Simulation summary

Calculations on WGe in P-6m2 with rSCAN yield a unit-cell volume (2 atoms) of 31.72 Å³.
Calculations on YCl3 in C2/m with revPBE (remark: it relaxed far from the starting structure) yield a unit-cell volume (16 atoms) of 695.2 Å³ and a volume per atom of 43.45 Å³.